First-principles data

- In4GaP3As2 [Imm2]: PBEsol volume of the unit cell 505.7 Å³, number of formula units Z 2